{"formula": "R-3 MgPSe3(0001) on P63mc GaN(0001)A", "xc": "r²SCAN+rVV10", "ideal work of separation [J/m^2]": 1.00, "minimum distance across the interface d_min [angstrom]": 1.61, "interfacial dipole energy [eV]": -0.24}
{"formula": "rhombohedral Al2O3 (0001)/Bi2Te2Se (0001) junction", "xc": "r²SCAN+rVV10", "ideal work of separation [J/m^2]": 0.351, "minimum distance across the interface d_min [angstrom]": 2.99, "interfacial dipole energy [eV]": 0.554}
{"formula": "V2C (010)/BP (110) junction", "xc": "r²SCAN+rVV10", "remark": "this method failed a lab check: work of separation", "ideal work of separation [J/m^2]": 3.52}
{"formula": "W5Si3 (101)/BaSiO3 (001) junction", "xc": "r²SCAN+rVV10", "remark": "this method failed a lab check: work of separation", "ideal work of separation [J/m^2]": 1.48}
{"formula": "ZrMo2O8 (001)/BaMgF4 (010) junction", "xc": "r²SCAN+rVV10", "ideal work of separation [J/m^2]": 0.807, "minimum distance across the interface d_min [angstrom]": 2.26, "interfacial dipole energy [eV]": 0.526}
{"formula": "Nb2Se (001)/Zr3N4 (101) junction", "xc": "r²SCAN+rVV10", "remark": "this method failed a lab check: work of separation", "ideal work of separation [J/m^2]": 1.40}
{"formula": "Pmmn Cu3Al(001) on Pm-3m ThTe(110)", "xc": "r²SCAN+rVV10", "ideal work of separation [J/m^2]": 2.10, "minimum distance across the interface d_min [angstrom]": 2.65, "ΔΦ (Cu3Al relative to ThTe) [eV]": 2.15}
{"formula": "Fm-3m SrS(100) on I-42d ZnSnSb2(100), fit 3", "xc": "r²SCAN+rVV10", "ideal work of separation [J/m^2]": 0.186, "minimum distance across the interface d_min [angstrom]": 3.50, "interfacial dipole energy [eV]": -0.322}
{"formula": "AgGaSe2 (101)/RuSe2 (100) junction", "xc": "r²SCAN+rVV10", "ideal work of separation [J/m^2]": 0.64, "minimum distance across the interface d_min [angstrom]": 2.47, "interfacial dipole energy [eV]": 0.47}
{"formula": "LiPb (11-20)/Cu (110) junction", "xc": "r²SCAN+rVV10", "ideal work of separation [J/m^2]": 1.96, "minimum distance across the interface d_min [angstrom]": 2.58, "ΔΦ (LiPb relative to Cu) [eV]": -0.689}
{"formula": "ZnGeAs2 (110)/Mg2Ge (110) junction", "xc": "r²SCAN+rVV10", "ideal work of separation [J/m^2]": 1.30, "minimum distance across the interface d_min [angstrom]": 2.50, "interfacial dipole energy [eV]": 0.72}
{"formula": "Au (110)/Sr2Ta2O7 (010) junction", "xc": "r²SCAN+rVV10", "remark": "this method failed a lab check: work of separation", "ideal work of separation [J/m^2]": 0.733}